| compound | symmetry | method | remark | result |
|---|---|---|---|---|
| monoclinic CuAuCrO5 (copper gold chromium oxide) | C2/m | r²SCAN+U | - | volume of the unit cell 615.4 Å³; number of atoms in the cell 32 |
| trigonal ordered Cd0.8Hg0.2Se | P3m1 | CHGNet 0.3.0 (machine-learned potential) | - | volume of the unit cell 602.7 Å³; number of atoms in the cell 20 |
| rhombohedral GeSi7 | R3m | GFN1-xTB (tight binding) | - | volume of the unit cell (hexagonal axes) 533.7 Å³; number of formula units Z 3 |
| tetragonal Ca2Ag3InGe4 (calcium silver indium germanide) | P-4m2 | r2SCAN | - | volume of the unit cell 212.7 Å³; number of formula units Z 1 |
| tetragonal intermetallic HfNb9 | P4/mmm | MACE-MPA-0 (machine-learned potential) | - | volume of the unit cell (Z = 1) 186.5 Å³ |
| RhCo4 | R-3m | PBEsol | - | volume of the unit cell (hexagonal axes) 168.4 Å³; number of atoms in the cell 15; volume per atom 11.22 Å³ |
| monoclinic ordered SbSeI0.75Cl0.25 | Cm | r²SCAN+D3(BJ) | - | volume of the unit cell 769.7 Å³; number of atoms in the cell 24 |
| FeBe3 | Pm-3m | r2SCAN | - | volume of the unit cell 34.12 Å³; number of formula units Z 1 |
| tetragonal ordered Zr0.5Hf0.5C | P4/mmm | PET-OMat-S (machine-learned potential) | - | volume of the unit cell 51.17 Å³; number of atoms in the cell 4; volume per atom 12.79 Å³ |
| tetragonal intermetallic URhGa5 | P4/mmm | LDA | - | volume of the unit cell (7 atoms) 118.2 Å³ |
| tetragonal intermetallic Nb2MnCu9 | P4/mmm | PET-OMat-S (machine-learned potential) | not the ground state | volume of the unit cell (Z = 1) 161.9 Å³; volume per atom 13.49 Å³ |
| tetragonal ordered Sn0.25Si0.75Se2 | P-4 | LDA | - | volume of the unit cell (12 atoms) 303.1 Å³ |